Experimentally, Cu2CoGeS4 (I-42m) has a density of 4.3747 g/cm³ (tetragonal, X-ray density). Cu2CoGeS4 in I-42m was studied in r2SCAN, where its energy above hull equals 0.0 meV/atom, its cohesive energy equals 3.98 eV/atom and its density equals 4.43 g/cm³.
Within PBEsol, tetragonal TiV$_{3}$Mn$_{8}$ in P-4m2 is found to have a formation energy of -0.17 eV/atom.
rhombohedral Ba$_{3}$RhPt$_{6}$B$_{2}$ in R-3m was studied in r2SCAN, where its permittivity at 633 nm (ε1) equals -0.10 and its permittivity at 633 nm (ε2) equals 16.
Within HSE06, monoclinic Ta$_{2}$CuPdAl$_{2}$ in C2/m is found to have a formation energy of -0.43 eV/atom.
orthorhombic CrAmO$_{3}$ in Pnma was studied in r²SCAN+U, where its electrons per atom (filled shells, O 2p) equals 4.9 and its band centre from the valence band top (filled shells, O 2p) equals -4.45 eV.
Within PET-OMAD-S (machine-learned potential), Mo2RhPt in P4/mmm is found to have a volume of 14.5 Å³/atom.
Within PBEsol+DMFT, a neutral chlorine vacancy (site 2 of 3) in triclinic TiN$_{3}$Cl$_{3}$ in P-1 (28-atom host supercell) is found to have a largest lasting moment of a d shell in the paramagnet of 0.944 μB and a largest instantaneous moment of a d shell of 1.512 μB.
Within r2SCAN, tetragonal MnRhSn$_{4}$ in I422 is found to have an elastic constant (C11) of 166 GPa, an elastic constant (C12) of 38.4 GPa, an elastic constant (C13) of 50.7 GPa, an elastic constant (C33) of 161 GPa, an elastic constant (C44) of 40.1 GPa and an elastic constant (C66) of 58.0 GPa.
orthorhombic Bi$_{2}$OSF$_{2}$ in Pmc2$_{1}$ was studied in r²SCAN+rVV10, where its field gradient Vzz (O) equals -5.84 ×10²¹ V/m², its field gradient's asymmetry (O) equals 0.34, its quadrupole coupling size (O) equals 3.62 MHz, its highest NQR line (O) equals 1.06 MHz, its field gradient Vzz (S) equals 2.59 ×10²¹ V/m² and its field gradient's asymmetry (S) equals 0.65.
An antimony vacancy in trigonal LaPdSbO$_{6}$ in P312 was studied in r²SCAN with HSE06 band edges, where its transition level above valence band (-2/-3) equals 2.37 eV and its transition level below conduction band (-2/-3) equals 1.18 eV.
hexagonal Cr$_{2}$Cu$_{3}$Sb$_{4}$ in P6$_{3}$/mmc was studied in r2SCAN, where its formation energy equals 0.04 eV/atom.
orthorhombic Sc$_{6}$Ga$_{5}$Al in Immm was studied in r2SCAN, where its absorption of a small sphere in water (400 to 700 nm) equals 13 μm²/μm³ and its absorption of a small sphere in water (700 to 1350 nm) equals 3.2 μm²/μm³.
Within r2SCAN, monoclinic LaPtH$_{5}$ in C2/c is found to have an interband ε2 (0.5 eV) of 8.5, an interband ε2 (0.75 eV) of 6.1, an interband ε2 (1 eV) of 4.9, an interband ε2 (1.25 eV) of 5.0, an interband ε2 (1.5 eV) of 4.8 and an interband ε2 (2 eV) of 4.7.
tetragonal Y$_{2}$CoNi$_{3}$Ge$_{4}$ in P-4m2 was studied in r2SCAN, where its log moment slope with log volume equals 1.57 and its hydrostatic bulk modulus equals 130 GPa.
Within LDA, triclinic ordered Na$_{0.75}$Li$_{0.25}$HSe in P1 (remark: doubtful: it includes the strain energy of another functional's geometry) is found to have a formation energy of -0.61 eV/atom.
Within HSE06, monoclinic Na$_{2}$As$_{2}$Se$_{5}$ in C2/m is found to have a calculated least direct gap of 0.67 eV and a calculated band gap with spin-orbit coupling of 0.59 eV.
A lanthanum vacancy in monoclinic La$_{2}$Ti$_{2}$O$_{7}$ in P2$_{1}$ (position 2a, x/a = 0.23, y/b = 0.59, z/c = 0.4) was studied in r²SCAN with HSE06 band edges (remark: further charges may be stable), where its transition level above valence band (-1/-3) equals 1.18 eV and its transition level below conduction band (-1/-3) equals 3.30 eV.
Within r²SCAN+rVV10, triclinic C$_{12}$H$_{11}$ClO$_{4}$S in P-1 is found to have a quadrupole coupling size (Cl) of 68.5 MHz and a highest NQR line (Cl) of 34.3 MHz.
triclinic AlVO$_{4}$ in P-1 was studied in r²SCAN+rVV10, where its net magnetic moment equals 0.00 μB/atom.
monoclinic NiSnF$_{6}$ in C2/m was studied in r²SCAN+U, where its energy above hull equals 12 meV/atom, its density equals 4.32 g/cm³ and its formation energy with spin-orbit coupling equals -2.572 eV/atom.
Mg on Cu's site in NaCuZrS3 in Cmcm (in the growth that favours it most) was studied in r²SCAN with HSE06 band edges (remark: further charges may be stable), where its formation energy with Fermi level in mid gap equals 0.86 eV.
Within r2SCAN, cubic Pd$_{7}$Au in Fm-3m is found to have a volume of 15.3 Å³/atom.
Cs2Sr2BiSb in P4mm was studied in r²SCAN+rVV10, where its mean on site force constant (Cs) equals 16 N/m, its mean on site force constant (Sr) equals 63 N/m, its mean on site force constant (Bi) equals 54 N/m and its mean on site force constant (Sb) equals 57 N/m.
rhombohedral MgNiO$_{3}$ in R-3 was studied in LDA (remark: doubtful), where its mean electron effective mass equals 4.20 m_e.
Within r²SCAN with HSE06 band edges, an oxygen vacancy in tetragonal Ba$_{2}$HfO$_{4}$ in I4/mmm (Wyckoff position 4e at (0, 0, 0.16)) (remark: further charges may be stable) is found to have a zero phonon line (hole capture at charge +1) of 2.81 eV, a relaxation energy (hole capture at charge +1) of 0.75 eV, a mean phonon energy (hole capture at charge +1) of 44 meV, a lower bound on the Huang Rhys factor (hole capture at charge +1) of 17.0, a classical barrier to nonradiative capture (hole capture at charge +1) of 1.42 eV and an emission peak if radiative (hole capture at charge +1) of 2.06 eV.
Within r2SCAN, Zr5Ge3P in P63/mcm is found to have an electrons per atom (filled shells, P 3p) of 3.6 and a band centre from the Fermi level (filled shells, P 3p) of -4.10 eV.
Within r2SCAN, tetragonal Sc$_{4}$MgRh$_{3}$ in P4/mmm is found to have an electrons per atom (filled shells, Sc 3d) of 1.9, a band centre from the Fermi level (filled shells, Sc 3d) of -2.19 eV, an electrons per atom (filled shells, Rh 4d) of 8.4 and a band centre from the Fermi level (filled shells, Rh 4d) of -2.79 eV.
Within r2SCAN, orthorhombic InOF in Pbcm is found to have an electron density of states mass of 0.27 m_e, an effective density of conduction states at 300 K of 3.5e+18 per cm³, a distance to the next conduction band of 3.93 eV, a hole mass of 1.6 m_e, a hole density of states mass of 5.6 m_e and an effective density of valence states at 300 K of 3.3e+20 per cm³.
rhombohedral ordered Mg$_{0.25}$Zn$_{0.75}$S$_{0.5}$Te$_{0.5}$ in R3m was studied in PBEsol, where its hole mass (harmonic mean over directions) equals 0.302 m_e, its shear modulus (Hill average) equals 20.30 GPa, its Young's modulus (Hill average) equals 54.11 GPa, its elastic constant C11 equals 86.77 GPa and its elastic constant C12 equals 35.72 GPa.
Within r2SCAN, trigonal ordered Ti$_{2}$Mn$_{3}$Ge$_{0.5}$Si$_{0.5}$ in P-3m1 is found to have a density of 6.22 g/cm³, a cohesive energy of 4.22 eV/atom and a states at Fermi level of 0.58 per eV per atom.
Valence-band holes in orthorhombic SrCaZnSbP in Cmc2$_{1}$ was studied in HSE06 with spin–orbit coupling, where its Seebeck coefficient at 300 K (doping 1e+18 per cm³) equals 340 μV/K, its Seebeck coefficient at 300 K (doping 1e+19 per cm³) equals 156 μV/K and its Seebeck coefficient at 300 K (doping 1e+20 per cm³) equals 47 μV/K.
Within r²SCAN with HSE06's opening, a-SiO$_{2}$/largely crystalline HfO$_{2}$ with a layer of (Ca,Mg)O$_{x}$, Ca:Mg = 50:50 (remark: a learned potential made the glass) is found to have a calculated slab gap of 4.888 eV.